Computed values

formula, symmetry, system, functional, remark, result
cerussite (PbCO3), Pnma, interstitial Pb, r²SCAN with HSE06 band edges, further charges may be stable, (4+/2+) level relative to the valence band maximum 0.34 eV; (4+/2+) level's depth below the conduction band minimum 4.29 eV; (2+/0) level relative to the valence band maximum 3.21 eV; (2+/0) level's depth below the conduction band minimum 1.42 eV
wurtzite AlN, #186, B_Al–C_N center, DFT-r2SCAN, B_Al–C_N(+3) has rearranged away from the named sites, (3+/2+) level relative to the valence band maximum 0.33 eV
wurtzite ZnO, -, Li_Zn–N_O center, DFT-HSE06, the host may rearrange around Li_Zn–N_O(+2), (2+/1-) level relative to the valence band maximum 1.15 eV; (2+/1-) level's depth below the conduction band minimum 1.38 eV
monoclinic AgAlGe2O6, #15, V_Ge defect, r²SCAN with HSE06 band edges, further charges may be stable, (1+/0) level relative to the valence band maximum 0.18 eV; (1+/0) level's depth below the conduction band minimum 3.06 eV; (0/2-) level relative to the valence band maximum 1.03 eV; (0/2-) level's depth below the conduction band minimum 2.21 eV; (2-/3-) level relative to the valence band maximum 2.21 eV; (2-/3-) level's depth below the conduction band minimum 1.03 eV
monoclinic Ga2O3, -, In_Ga–Li_Ga center, PBE0, the host may rearrange around In_Ga–Li_Ga(+2); the host may rearrange around In_Ga–Li_Ga(+1), (2+/1+) level relative to the valence band maximum 1.00 eV
tetragonal rutile SnO2, -, Li_Sn defect, r²SCAN with HSE06 band edges, further charges may be stable, (2-/3-) level relative to the valence band maximum 2.12 eV; (2-/3-) level's depth below the conduction band minimum 0.72 eV
ZnBe2S3, Fdd2, "Be vacancy, site 8a at 0 0 0.5", DFT-HSE06, -, (0/2-) level relative to the valence band maximum 1.18 eV; (0/2-) level's depth below the conduction band minimum 2.93 eV
scheelite-type KTcO4, -, Cl_O defect, DFT-HSE06, -, (1+/0) level relative to the valence band maximum 2.71 eV; (1+/0) level's depth below the conduction band minimum 2.06 eV; (0/1-) level relative to the valence band maximum 4.51 eV; (0/1-) level's depth below the conduction band minimum 0.26 eV